DFT results

Q: What does r2SCAN meta-GGA give for Zr6MnSi2 (space group P-62m)?
A: The magnon bandwidth W is 192 meV.

Task: estimate the r²SCAN+U result for YAg3Co4O12 (space group Im-3).
Answer: minimum Co–O interatomic distance 1.91 Å, minimum Ag–O interatomic distance 2.01 Å and minimum Y–O interatomic distance 2.50 Å

Task: estimate the r2SCAN meta-GGA result for BaCr2As2 (space group I4/mmm).
Answer: Ba phonon band center 79 cm⁻¹, Cr phonon band center 185 cm⁻¹ and As phonon band center 151 cm⁻¹

Q: What does r2SCAN meta-GGA give for Mg5In4 (space group P63/mcm)?
A: The interband contribution to ε_2 at 3 eV is 5.0 and the interband contribution to ε_2 at 5 eV is 0.99.

Task: estimate the r2SCAN meta-GGA result for β-MoO3 (102) (space group P21/c) (outermost layer O, subsurface MoO).
Answer: depth of empty surface states below the conduction band minimum 0.13 eV and tensile surface stress τ averaged over in-plane directions 0.1 N/m

Q: What does Boltzmann equation in PET-MAD, on a structure that the potential relaxed and DFT didn't give for TiSn7O16 (space group Cmmm) (temperature: 300)?
A: The average κ_L at 300 K (MLIP, BTE) is 24.25 W m⁻¹ K⁻¹, the phonon thermal conductivity in the direction of highest conductivity at 300 K from Boltzmann transport calculations with an ML potential is 28.07 W m⁻¹ K⁻¹, the LTC in the most thermally resistive direction at 300 K from the phonon Boltzmann equation with MLIP force constants is 21.07 W m⁻¹ K⁻¹, the MLIP-based Boltzmann-transport lattice thermal conductivity anisotropy (highest/lowest direction) at 300 K is 1.33, the mean lattice contribution to the thermal conductivity at 300 K with all elements monoisotopic (Boltzmann equation, machine-learnt potential) is 25.14 W m⁻¹ K⁻¹ and the mean frequency-normalised phonon linewidth at 300 K from MLIP-based Boltzmann transport is 1.00 %.

Task: estimate the r2SCAN meta-GGA result for Th4Pt3Au (space group Imm2).
Answer: DOS(E_F) 0.64 per eV per atom

Task: estimate the r²SCAN+U result for Mn6O5F7 (space group P1).
Answer: average Bader volume of Mn 8.4 Å^3, average Bader volume of O 13.5 Å^3 and average Bader volume of F 12.5 Å^3

Q: What does r²SCAN+rVV10 give for Cd2P2Se6 (space group R-3)?
A: The cell volume per atom is 24.8 Å^3/atom.

Q: What does r²SCAN+rVV10 give for ZrV2Te6 (space group C2/m)?
A: The bulk modulus B is 31 GPa.

Q: What does r2SCAN meta-GGA give for Ca5Ag2Au (space group I4/mcm)?
A: The smallest silver–silver separation d_min is 2.75 Å, the minimum Ca–Ag interatomic distance is 3.09 Å and the minimum Ca–Au interatomic distance is 3.28 Å.

Task: estimate the r²SCAN+rVV10 result for amorphous (La2O3)0.205(ZrO2)0.397(Al2O3)0.164(HfO2)0.233 (remark: a learned potential made the glass; this method failed its lab check; its conductivities tend to be low).
Answer: harmonic (Allen-Feldman) thermal conductivity at 600 K 0.955 W m⁻¹ K⁻¹

Task: estimate the rVV10 result for Mo4Cr2S4AsSe7 (space group Cm) (pair arrangement: intermediate) (remark: doubtful: the cells may differ in a second way, such as a distortion that only some of them made, so their differences needn't come from the stated change).
Answer: binding energy E_b of the defect pair (negative for attraction) -0.681 eV

Q: What does HSE06 hybrid DFT give for the point defect Ti_{Ni} in Ni2In3 (space group P-3m1) (1 out of 12)?
A: The density of states N(E) averaged over approximately E_F ± 0.4 eV is 0.286 states/eV per atom.

Q: What does r2SCAN meta-GGA give for Li3SbO4 (space group P-43n)?
A: The electron effective mass is 0.52 mₑ.

Q: What does r2SCAN meta-GGA give for SrCe2ZnN4 (space group Cmcm)?
A: The principal component of the electric field gradient at the zinc site is -4.09 ×10²¹ V/m², the EFG asymmetry (Zn) is 0.33, the Zn quadrupolar coupling magnitude is 12.1 MHz and the highest-frequency Zn NQR line is 3.55 MHz.

Q: What does r²SCAN with HSE06 band edges give for Sb on Te's site in Bi2TeO6 (space group P21/c) (remark: further charges may be stable)?
A: The ZPL of the conduction-band-to-defect transition (initial charge state 0) is 3.72 eV, the d_FC (electron capture, initial charge state 0) is 1.23 eV, the mean energy of the phonons coupled to electron capture by a center of charge 0 is 46 meV, the lower limit of the Huang-Rhys parameter for electron capture at q = 0 is 26.9, the classical nonradiative multiphonon (NMP) barrier for electron capture in charge state 0 is 1.25 eV and the emission maximum assuming radiative electron capture by a center of charge 0 is 2.49 eV.

Q: What does r2SCAN meta-GGA give for SrAg4Al9 (space group I4/mcm)?
A: The minimum Ag–Al interatomic distance is 2.65 Å, the smallest aluminum–aluminum separation d_min is 2.69 Å and the minimum Sr–Al interatomic distance is 3.66 Å.

Q: What does r²SCAN-L give for Zr3Mn3Co3SiGe2 (space group Imm2) (remark: doubtful: it includes the strain energy of another functional's geometry)?
A: The formation enthalpy is -0.27 eV atom⁻¹.

Q: What does HSE12s give for the neutral point defect Cr_{Ti} in Ti3CrTe8 (space group R-3m) (24-atom simulation cell)?
A: The total magnetic moment per cell is 8.306 Bohr magnetons and the highest spin moment of any atom is 3.444 Bohr magnetons.

Q: What does GW (G0W0 from r²SCAN) give for ordered Tl2Cd0.5Hg0.5SiSe4 (space group P-42m)?
A: The calculated minimum vertical band gap is 1.670 eV and the median optical transition energy is 5.164 eV.

Q: What does r²SCAN+rVV10 give for Au3InTiTe4 (space group P-43m)?
A: The formation enthalpy is -0.20 eV atom⁻¹.

Task: estimate the r²SCAN+rVV10 result for Cs4PbO4 (space group P21/c).
Answer: electron effective mass at 8° from the normal to the ab plane 0.52 mₑ, effective mass of electrons along the crystallographic b axis 0.56 mₑ and electron effective mass along a direction 8° from [100] 0.57 mₑ

Task: estimate the r²SCAN+rVV10 result for MAX-phase Ti2GaN (partner: Zn(0001)).
Answer: r2SCAN+rVV10 work of adhesion W_ad with Zn(0001) 3.36 J/m2 and W_ad/W_coh with Zn(0001) (r²SCAN+rVV10) 2.82